crystal & symmetry & case & method & volume [Å^3/atom] \\
\hline
Pd2NiTi & P4/mmm & at p = 6 GPa & DFT-r2SCAN & 13 \\